Simulation summary

MnRuSi2 (Pmma)
functional: r²SCAN
μ_0M_s: 0.17 T
spin polarization at the Fermi level: -60 %

Zr6Co2Ni (Immm)
functional: r²SCAN
μ_0M_s: 0.059 T
spin polarization at the Fermi level: 14 %

Ti4AuInC2 (P-6m2)
functional: r²SCAN
μ_0M_s: 0.050 T
spin polarization at the Fermi level: -19 %

MoCrAs2 (Pmc21)
functional: r²SCAN
μ_0M_s: 0.37 T
spin polarization at the Fermi level: 40 %

YMoFe11 (Imm2)
functional: r²SCAN
μ_0M_s: 1.74 T
spin polarization at the Fermi level: 7 %
experimental value: YMoFe11 (tetragonal, I4/mmm): saturation magnetisation 1.12 T

Sc4InBiO (Cmcm)
functional: r²SCAN
μ_0M_s: 0.14 T
spin polarization at the Fermi level: 25 %

Sc5AuSb2 (Pbam)
functional: r²SCAN
μ_0M_s: 0.096 T
spin polarization at the Fermi level: 24 %

Ag4CdCl8 (R-3)
functional: r2SCAN+rVV10
μ_0M_s: 0.076 T
spin polarization at the Fermi level: -100 %

C8H16Au2N8Ni (C2/m)
functional: r2SCAN+rVV10
μ_0M_s: 0.066 T

K2CrRh2S6 (C2/m)
functional: r²SCAN
μ_0M_s: 0.099 T
spin polarization at the Fermi level: 74 %

Y6NiIr (Pmc21)
functional: r²SCAN
μ_0M_s: 0.043 T
spin polarization at the Fermi level: 15 %

Ni4Pd3Pt2 (C2/m)
functional: r²SCAN
μ_0M_s: 0.54 T
spin polarization at the Fermi level: -71 %

K2PuPd3H12 (R-3m)
functional: r²SCAN
μ_0M_s: 0.30 T
spin polarization at the Fermi level: 50 %

KPaPuS4 (Imma)
functional: r2SCAN+rVV10
μ_0M_s: 0.33 T

K2CuHgF6 (I4/m)
functional: r²SCAN
μ_0M_s: 0.076 T

Cr2MnNi9 (P4/mmm)
functional: r²SCAN
μ_0M_s: 1.11 T
spin polarization at the Fermi level: 28 %